{"compound": "CrThS₃", "space_group": "Pnma", "system": "(100) surface plane, terminated by 2 S over Th and S, from the bulk band edges", "method": "HSE06", "surface electron affinity (EA) [eV]": 3.7}
{"compound": "BiSe₂", "space_group": "C2/m", "system": "N_Se, Wyck. 4i, x/a = 0.39, y/b = 0, z/c = 0.93", "method": "r²SCAN+rVV10 with HSE06 band edges", "zero-phonon energy for electron capture at a centre of charge 0 [eV]": 0.62, "Franck-Condon shift d_FC for capture of an electron by a center of charge 0 [eV]": 0.53, "⟨ħω⟩ (e⁻ capture, initial q = 0) [meV]": 38, "classical ΔE_b for nonradiative electron capture at charge 0 [eV]": 0.00}
{"compound": "GaN", "system": "Ge_Ga", "method": "HSE06", "μ_spin(q = +1) [μ_B]": 0}
{"compound": "Rb₂VO₃", "space_group": "Cmcm", "method": "r²SCAN+U", "ΔE_hull [meV atom⁻¹]": 20, "density [g cm⁻³]": 4.39}
{"compound": "BS₂", "space_group": "P2₁/c", "system": "Vac_B, Wyckoff 4e, x = 0.02, y = 0.13, z = 0.25", "method": "r²SCAN+rVV10 with HSE06 band edges", "zero-phonon energy for electron capture at a centre of charge 0 [eV]": 1.84, "Franck-Condon shift d_FC for capture of an electron by a center of charge 0 [eV]": 0.47, "⟨ħω⟩ (e⁻ capture, initial q = 0) [meV]": 36, "Huang–Rhys factor (lower bound) for electron capture in the 0 charge state": 13.2, "classical ΔE_b for nonradiative electron capture at charge 0 [eV]": 1.01, "emission peak energy for radiative electron capture in charge state 0 [eV]": 1.38}
{"compound": "Hf2MoSi2", "space_group": "P4/mbm", "system": "(101) surface, 11.4 Å film", "method": "TM", "remark": "doubtful: it includes the strain energy of another functional's geometry", "surface energy per unit area [J m-2]": 2.9}
{"compound": "Ti₂CoPd", "space_group": "P4/mmm", "system": "(100) surface plane, terminated by half a layer of CoPd over 2 Ti", "method": "r²SCAN", "electron work function [eV]": 4.2}
{"compound": "LaAsTe (001) [Pnma]/CuCl (110) [F4̄3m] heterointerface", "method": "r²SCAN+rVV10 with HSE06 band edges", "E_v(LaAsTe) - E_v(CuCl) [eV]": 0.62, "E_c(LaAsTe) - E_c(CuCl) [eV]": -1.29}
{"compound": "ScTi₂Pd₂In₃", "space_group": "Amm2", "method": "r²SCAN", "magnetic transition temperature from mean-field theory (MFT) [K]": 211, "Weiss temperature [K]": 147}
{"compound": "GaAlS3", "space_group": "Cmc21", "method": "r²SCAN+rVV10", "gallium 4s occupation number per atom": 0.9, "centre of gravity of the occupied Ga 4s states with respect to the top of the valence band [eV]": -7.35, "gallium 4p occupation number per atom": 1.7, "aluminum 3p occupation number per atom": 1.7, "sulfur 3p occupation number per atom": 4.6, "centre of gravity of the occupied S 3p states with respect to the top of the valence band [eV]": -2.50}
{"compound": "NaCdSbS3", "space_group": "C2/c", "method": "r²SCAN shifted to the HSE06 gap", "real part of the refractive index for E ∥ b at 589 nm": 2.75, "589 nm refractive index for polarization 3° off the c-axis": 2.76, "principal refractive index at 589 nm (axis close to the bc-plane normal)": 2.89}
{"compound": "CrSi2-type HfSn₂", "method": "r²SCAN", "remark": "without LO-TO splitting", "highest optical phonon frequency at Γ [1/cm]": 172}
{"compound": "Nb₃In₀.₅Bi₀.₅", "space_group": "Pm3̄n", "system": "chemically disordered alloy", "method": "r²SCAN", "E_f [eV/atom]": 0.0}
{"compound": "BaHf₂O₅", "space_group": "C2/m", "method": "r²SCAN", "effective mass of electrons [m_e]": 1.20}
{"compound": "Tl/SiGe (001) Schottky contact", "method": "r²SCAN with HSE06 band edges", "electron barrier height [eV]": 0.85}
{"compound": "Dy3Ni7B2", "space_group": "P63/mmc", "method": "r²SCAN", "E_f [eV/atom]": -0.5}
{"compound": "Fe₆Ge₂Si", "space_group": "P6̄2m", "method": "r²SCAN", "calculated bandgap energy [eV]": 0.0}
{"compound": "CdSe", "space_group": "P42/mnm", "method": "HSE06", "cell length a [Å]": 7.478, "unit-cell parameter c [Å]": 4.368, "density [g cm⁻³]": 5.205, "mean distance to the closest neighbouring atom [Å]": 2.635, "minimum distance from Cd to its nearest neighbors [Å]": 2.635, "longest center-to-vertex distance in the Cd coordination polyhedron [Å]": 2.696, "experiment": "CdSe (P63mc): density 5.74 g/cm³ (300 K)"}
{"compound": "La4Os4AlGa", "space_group": "C2", "method": "r²SCAN", "calculated bandgap energy [eV]": 0.0}
{"compound": "LaMg2Al", "space_group": "Cmcm", "method": "r²SCAN", "shear modulus G [GPa]": 33.0, "E-modulus [GPa]": 80.3, "lateral contraction ratio ν": 0.22, "density [g cm⁻³]": 3.51, "B [GPa]": 45.7, "universal anisotropy index A^U": 1.2}
{"compound": "LuNi₂O₄", "space_group": "Fd3̄m", "method": "r²SCAN+U", "EFG tensor eigenvalue V_zz for Lu [×10²¹ V/m²]": 0.00, "EFG tensor eigenvalue V_zz for Ni [×10²¹ V/m²]": -0.77, "nickel electric field gradient (EFG) asymmetry parameter": 0.00, "magnitude of e²qQ/h at the Ni site [MHz]": 3.03, "highest zero-field quadrupole resonance frequency of the Ni nuclei [MHz]": 1.51, "EFG tensor eigenvalue V_zz for O [×10²¹ V/m²]": -5.24}
{"compound": "Sr₂TaVO₆", "space_group": "P2₁/c", "method": "r²SCAN+U shifted to the HSE06 gap", "refractive index for 589 nm light polarised at an angle of 42° to the b-axis": 2.17, "real part of the refractive index at 589 nm with the electric field 43° off the a axis": 2.23, "refractive index at 589 nm approximately along c*": 2.26}
{"compound": "EuMgAl₃", "space_group": "I4̄m2", "method": "HISS", "calculated bandgap energy [eV]": 0.0}
{"compound": "BaYAgTe₃", "space_group": "Cmcm", "method": "PBEsol", "lowest ω_opt(Γ) (< 0 if imaginary) [1/cm]": 33.30}